Simulation summary

Compound  Space group  Method  Remark  Result
B2 PtAl  Pm-3m  PBEsol  -  cell volume (Z = 1) 28.66 Å³
LiPdSr2  P4/mmm  HSE06  -  volume of the unit cell (Z = 1) 126.9 Å³
Fe3Ni13  Im-3m  r2SCAN  -  cell volume (32 atoms) 344.6 Å³
Pt7Ni2  Fmmm  HSE06  doubtful  unit-cell volume 522.2 Å³; number of atoms in the cell 36
MoGeO4  Cmmm  SevenNet-0 (machine-learned potential)  doubtful: it relaxed to a cell whose proportions differ from the given one's by over 8%  volume of the unit cell 131.3 Å³; number of formula units Z 2
TaRuRh2  Cmcm  PBEsol  -  cell volume V 228.0 Å³; number of formula units Z 4
RaBi6O20P4  P-1  r2SCAN  -  unit-cell volume 441.4 Å³; number of formula units Z 1
GaAlBe2Si2N6  P1  PBEsol  -  unit-cell volume 110.0 Å³; number of atoms in the cell 12; volume per atom 9.164 Å³
Ti2CN  Pmmn  r2SCAN  -  cell volume V (8 atoms) 78.68 Å³; volume per atom 9.835 Å³
cubic perovskite strontium metasilicate  -  SG4  -  cell volume V (Z = 1) 48.82 Å³
RuNi3Na2O8  P-1  r2SCAN+U  -  volume of the unit cell 163.4 Å³; number of atoms in the cell 14
BiMnO5As  P-1  HSE06  -  unit cell volume (Z = 2) 225.6 Å³; volume per atom 14.10 Å³
BiCa2Sb  R3m  r2SCAN+rVV10  -  unit-cell volume (hexagonal axes) 401.6 Å³; number of formula units Z 3; volume per atom 33.47 Å³
HgCdCl4  C2/m  PBE+D3(BJ)  -  unit cell volume 307.4 Å³; number of atoms in the cell 12
Ta2Si (ditantalum silicide)  P-3m1  r2SCAN  -  unit-cell volume (3 atoms) 52.53 Å³
Nb3Ti  P4/mmm  revTPSS  -  conventional cell volume (4 atoms) 69.43 Å³
CoPdCaAs2  P-4m2  PET-OMat-S (machine-learned potential)  -  unit-cell volume (Z = 1) 90.75 Å³
InGaAsSb  P3m1  HSE06  -  conventional cell volume 114.6 Å³; number of atoms in the cell 4
RhTe (rhodium monotelluride)  P6_3mc  PBEsol  -  cell volume (Z = 2) 90.20 Å³; volume per atom 22.55 Å³
Hg3CdS2Te2  Amm2  PET-OMAD-S (machine-learned potential)  -  cell volume V 474.3 Å³; number of atoms in the cell 16; volume per atom 29.65 Å³
Ba2SeS2  Cmc21  SevenNet-l3i5 (machine-learned potential)  -  unit cell volume (20 atoms) 623.2 Å³; volume per atom 31.16 Å³
Sr3CoFe2O6  P4/mmm  PET-OMat-S (machine-learned potential)  -  unit cell volume 170.6 Å³; number of atoms in the cell 12; volume per atom 14.22 Å³
SnPb7Pt2  Cm  PBEsol  -  volume of the conventional unit cell 528.0 Å³; number of formula units Z 2
Hf3Ba3Sb5P  Cm  PBEsol  -  volume of the unit cell (Z = 2) 710.7 Å³
Fe6AlBiN2  Fm-3m  PBEsol  -  conventional cell volume (40 atoms) 450.3 Å³; volume per atom 11.26 Å³
MgBaS2  Pnma  r2SCAN+rVV10  -  volume of the unit cell (Z = 4) 415.9 Å³
ZnHfSb  P4/nmm  r2SCAN+SOC  -  unit cell volume (Z = 2) 126.2 Å³
HgKS  C2/m  PET-OMAD-S (machine-learned potential)  -  volume of the conventional unit cell 328.9 Å³; number of formula units Z 4
MgTa2O6 (magnesium tantalate)  Amm2  MACE-MPA-0+D3(BJ) (machine-learned potential)  -  unit cell volume 310.4 Å³; number of atoms in the cell 18
SbInSeTe2  R3m  PBE+D3(BJ)  -  unit cell volume (hexagonal axes, Z = 3) 435.4 Å³
GaZn2Cu  P6_3/mmc  PET-OMat-S (machine-learned potential)  -  cell volume (Z = 2) 120.9 Å³; volume per atom 15.11 Å³
CoPd2  C2/m  PET-OMat-S (machine-learned potential)  -  volume of the conventional unit cell (Z = 4) 168.5 Å³; volume per atom 14.04 Å³